DFT results

At the r2SCAN level, Ba4ScIr3O12 in R-3m shows a shear modulus of 37.7 GPa, a modulus of elasticity in tension of 103 GPa, a Poisson ratio of 0.37, a ρ of 8.09 g/cm3 and a bulk modulus of 127 GPa. According to r2SCAN, tetragonal FeRu2Ti3 in P4/mmm has a shear modulus of 108 GPa, a modulus of elasticity in tension of 275 GPa, a Poisson ratio of 0.27, a ρ of 7.94 g/cm3, a bulk modulus of 201 GPa and an elastic anisotropy index Aᵁ of 0.46.